First-principles data

| Compound | Symmetry | Theory | Result |
|---|---|---|---|
| cubic NbIr2Al | #225 | r2SCAN meta-GGA | unit-cell volume 244.1 Å³; number of atoms in the cell 16; volume per atom 15.26 Å³ |
| monoclinic Mg6Pd8BiAs | #10 | PET-OMAD-S (machine-learned potential) | unit-cell volume (16 atoms) 257.5 Å³; volume per atom 16.09 Å³ |